{"formula": "tetragonal BaSrO₂", "sg": "P4/mmm, No. 123", "case": "sodium dopant on a strontium site", "xc": "r2SCAN, against HSE06's band edges", "dopant acceptor ionisation energy from the valence-band edge [eV]": 0.25, "depth of the deepest CTL from the closest band edge [eV]": 0.25}
{"formula": "orthorhombic W₂RuB₂", "sg": "Pnnm, No. 58", "xc": "DFT (r2SCAN)", "interband part of Im ε(ω) at a photon energy of 3 eV": 20, "interband part of Im ε(ω) at a photon energy of 5 eV": 14}
{"formula": "monoclinic NaCd₂AlSe₃S", "sg": "Cm, No. 8", "xc": "MACE-MPA-0 (machine-learned potential)", "volume [A^3/atom]": 27.7}
{"formula": "cubic MgCd₃Te₄", "sg": "P4̄3m, No. 215", "xc": "hybrid DFT (HSE06)", "clamped-ion dielectric permittivity ε(∞)": 6.43, "refraction index": 2.54, "Δn": 0.000, "below-bandgap Fresnel reflectance": 0.189, "αel [Å³ per formula unit]": 42.2}
{"formula": "tetragonal LaPd₈Pt₄", "sg": "I4/mmm, No. 139", "xc": "DFT (r2SCAN)", "La 5d orbital occupancy per atom": 1.9, "La 5d-band center vs. EF (occupied states) [eV]": -2.98, "La 4f orbital occupancy per atom": 0.2, "La 4f-band center vs. EF (occupied states) [eV]": -2.02, "Pd 4d orbital occupancy per atom": 9.3, "Pd 4d-band center vs. EF (occupied states) [eV]": -2.44}
{"formula": "orthorhombic Al₂SiO₅", "sg": "Pnnm, No. 58", "case": "aluminum-site vacancy, site 4e at 0 0 0.24", "xc": "r2SCAN with HSE06 band edges", "0–0 transition energy for electron capture starting from charge state -2 [eV]": 2.54, "lattice relaxation energy for electron capture by the -2 charge state [eV]": 1.47, "average phonon energy for electron capture in charge state -2 [meV]": 80, "lower limit on the Huang–Rhys factor for electron capture by a center of charge -2": 18.3, "classical CC-diagram barrier to nonradiative electron trapping by a defect of charge -2 [eV]": 0.19, "luminescence peak if a centre of charge -2 captures an electron radiatively [eV]": 1.07}
{"formula": "BaCaAl4O8", "sg": "Imm2", "xc": "DFT (r2SCAN)", "stiffness coefficient c11 [GPa]": 164, "stiffness coefficient c12 [GPa]": 48.0, "stiffness coefficient c13 [GPa]": 52.1, "stiffness coefficient c22 [GPa]": 205, "stiffness coefficient c23 [GPa]": 64.8, "stiffness coefficient c33 [GPa]": 165}
{"formula": "orthorhombic NaGe₃P₃", "sg": "Pmc2₁, No. 26", "xc": "DFT (r2SCAN)", "wavenumber of the most intense Raman band [cm⁻¹]": 92, "area percentage of the strongest Raman peak": 16, "scattering efficiency of the strongest Raman line [×10⁻⁹ per cm per sr]": 1400, "Raman efficiency (total) [×10⁻⁹ per cm per sr]": 8800, "average electronic permittivity εel": 8.40}
{"formula": "tetragonal MgTaGe", "sg": "P4/nmm, No. 129", "xc": "PET-OMAD-S (machine-learned potential)", "lowest zone-centre optic mode frequency (negative when imaginary) [cm⁻¹]": 119.5}
{"formula": "L10 ZnPt", "sg": "P4/mmm", "xc": "DFT (PBEsol)", "lowest zone-centre optic mode frequency (negative when imaginary) [cm⁻¹]": 159.8}
{"formula": "CdZn3S3Se", "sg": "Amm2", "case": "neutral Li interstitial, 32-atom cell, from the pure elements", "xc": "hybrid DFT (HSE06)", "remark": "doubtful: it includes the strain energy of another functional's geometry", "formation enthalpy [eV]": 0.83}
{"formula": "tetragonal Ba₄Fe₃O₁₀", "sg": "I4/mmm, No. 139", "xc": "r2SCAN+U", "remark": "metallic, and in good metals electrons carry most of the heat", "Pugh's ratio B/G": 1.86, "vl [km/s]": 5.73, "S-wave velocity VS [km/s]": 3.21, "average speed of sound [km/s]": 3.57, "Debye temperature θD [K]": 446, "glass limit of κ_lat [W/(m K)]": 1.2}
{"formula": "monoclinic Al₂Hf₂O₇", "sg": "C2/m, No. 12", "xc": "hybrid DFT (HSE06)", "theoretical Eg [eV]": 5.39}
{"formula": "orthorhombic La₂Mg₄PdCu", "sg": "Amm2, No. 38", "xc": "DFT (r2SCAN)", "ħω_p [eV]": 3.04, "square root of the mean-square Fermi velocity [×10⁵ m/s]": 4.21, "resistivity–mean free path product (ρλ) [×10⁻¹⁶ Ω m²]": 23.9, "minimum plasma frequency [eV]": 2.45, "largest principal plasma frequency [eV]": 3.90, "ρλ along the most favorable axis [×10⁻¹⁶ Ω m²]": 15.2}
{"formula": "HfTa2Sb", "sg": "P42/mmc", "case": "(001) surface", "xc": "DFT (r2SCAN)", "work function [eV]": 4.13}
{"formula": "rhombohedral LaYScAlO₆", "sg": "R3, No. 146", "case": "-1% uniaxial strain along [11-20]", "xc": "DFT (PBEsol)", "theoretical smallest direct gap [eV]": 4.439}
{"formula": "triclinic MnAu₈Ga₂", "sg": "P1̄, No. 2", "xc": "DFT (r2SCAN)", "Vzz at the Mn nucleus [×10²¹ V/m²]": 5.14, "EFG asymmetry (Mn)": 0.22, "magnitude of the Mn quadrupole coupling constant [MHz]": 41.0, "Mn NQR frequency ν_NQR (highest line) [MHz]": 12.2, "Vzz at the Ga nucleus [×10²¹ V/m²]": -2.61, "EFG asymmetry (Ga)": 0.82}
{"formula": "tetragonal V₈Cr", "sg": "I4/mmm, No. 139", "xc": "DFT (r2SCAN)", "bulk modulus [GPa]": 158}
{"formula": "HgZn2Se3", "sg": "Imm2", "xc": "G0W0 with spin-orbit coupling", "theoretical Eg [eV]": 1.35}
{"formula": "orthorhombic BiN₂F₅", "sg": "Immm, No. 71", "case": "+3.6% shear strain between [010] and [100]", "xc": "PET-OMAD-S+D3(BJ) (machine-learned potential)", "remark": "without LO-TO splitting", "highest-frequency Γ mode without LO–TO splitting [cm⁻¹]": 2375}
{"formula": "tetragonal Fr₅HF₄", "sg": "I4/m, No. 87", "case": "(110) face, 13.7 Å film", "xc": "hybrid DFT (HSE06)", "geometric slab thickness excluding atomic radii [Å]": 12.71, "smallest interatomic separation [Å]": 2.840}
{"formula": "monoclinic Al₈P₅Sb₃", "sg": "Pm, No. 6", "xc": "DFT (PBEsol)", "volume [A^3/atom]": 23.3}
{"formula": "Ti3O5", "sg": "P2/c", "xc": "r2SCAN+U", "formation energy relative to the convex hull [meV per atom]": 0.0, "density [g cm⁻³]": 4.25, "experiment": "Ti3O5 (monoclinic, C2/m): density = 4.24 g/cm³ (X-ray density)"}
{"formula": "trigonal Hg₁₃Te₂", "sg": "P3̄m1, No. 164", "xc": "r2SCAN+rVV10", "density [g cm⁻³]": 11.18, "cohesive energy [eV/atom]": 0.96, "total DOS at the Fermi energy [per eV per atom]": 0.20}
{"formula": "monoclinic C₁₂H₆O₄S₄", "sg": "P2₁/c, No. 14", "xc": "r2SCAN+rVV10", "electron density-of-states effective mass [mₑ]": 4.3, "conduction-band effective DOS at room temperature [per cm³]": 2.2e+20, "spacing of the two lowest CBs [eV]": 0.00, "effective hole mass [mₑ]": 1.3, "effective hole mass for density of states calculations [mₑ]": 1.8, "Nv at room temperature [per cm³]": 6.2e+19}
{"formula": "trigonal PbZn₇O₈", "sg": "P3m1, No. 156", "xc": "CAM-B3LYP", "theoretical smallest direct gap [eV]": 6.179}
{"formula": "triclinic C₁₄H₄Cl₆N₄", "sg": "P1̄, No. 2", "xc": "HSE06+D3(BJ)", "bulk modulus [GPa]": 12}
{"formula": "monoclinic VSbO₄", "sg": "P2₁/c, No. 14", "xc": "r2SCAN shifted to the HSE06 gap", "direct absorption onset at α = 1 μm⁻¹ [eV]": 2.78, "theoretical blueshift of the absorption onset from the bandgap [eV]": 0.22, "direct absorption onset at α = 10 μm⁻¹ [eV]": 2.80, "direct optical absorption coefficient α at λ = 589 nm [per μm]": 0.00, "theoretical maximum power conversion efficiency of a 0.5 μm thick solar cell from direct absorption [%]": 6.7}
{"formula": "CaRh6As4", "sg": "P-6m2", "xc": "r2SCAN, for the best-conducting or the mean polarisation", "remark": "above a zero of ε1 at 0.65 eV that is too damped to count", "energy of the lowest-lying plasmon mode for the most conducting or the mean polarization [eV]": 21.51}
{"formula": "Zr4AuIn3", "sg": "P4/mmm", "xc": "hybrid DFT (HSE06)", "volume [A^3/atom]": 21.2}
{"formula": "orthorhombic Zr₂PdSi₂", "sg": "Immm, No. 71", "case": "+3% uniaxial strain along [010]", "xc": "DFT (PBEsol)", "volume [A^3/atom]": 16.9}
{"formula": "monoclinic ZrPt₂Se₄Te₂", "sg": "Cm, No. 8", "case": "2D slab, 2 layers", "xc": "rVV10", "cleavage energy [J m-2]": 0.48}